Q: What does HSE06+D3 give for α-zirconium nitride iodide?
A: The unit cell volume (6 atoms) is 138.6 Å³.

Task: estimate the r2SCAN+U result for MnAgAs2O7 (space group #14).
Answer: volume of the conventional unit cell 572.4 Å³ and number of atoms in the cell 44

Q: What does r²SCAN give for Al3Ca2 (space group #166)?
A: The unit cell volume (hexagonal axes) is 1060 Å³, the number of formula units Z is 9 and the volume per atom is 23.56 Å³.

Q: What does r²SCAN give for ZnHg4SeTe4 (space group #119)?
A: The unit cell volume is 657.8 Å³ and the number of atoms in the cell is 20.

Q: What does r2SCAN+rVV10 give for lithium tetrasilicate (space group #2)?
A: The conventional cell volume (30 atoms) is 417.0 Å³ and the volume per atom is 13.90 Å³.

Task: estimate the GGA-PBE result for FeCrAs (space group #189).
Answer: volume of the conventional unit cell (Z = 3) 116.5 Å³

Q: What does r²SCAN give for AlGa3Sb3As (space group #8)?
A: The cell volume is 439.0 Å³ and the number of atoms in the cell is 16.

Q: What does r²SCAN give for AlCa2Si (space group #38)?
A: The conventional cell volume is 208.1 Å³, the number of formula units Z is 2 and the volume per atom is 26.02 Å³.